{"formula": "orthorhombic GdIr₃Pt₂", "sg": "Cmmm, No. 65", "xc": "DFT-HSE06", "calculated energy band gap [eV]": 0.00}
{"formula": "NiCo2Ge2", "sg": "P4/mbm", "case": "at 10 GPa", "xc": "DFT-r2SCAN", "calculated energy band gap [eV]": 0.00}
{"formula": "tetragonal BaNiPtIn₂", "sg": "P4/nmm, No. 129", "xc": "DFT-r2SCAN", "calculated energy band gap [eV]": 0.00}
{"formula": "tetragonal CaMgAu₂", "sg": "P4/mmm, No. 123", "case": "+2.4% shear strain between [100] and [001]", "xc": "DFT-PBEsol", "calculated energy band gap [eV]": 0.00}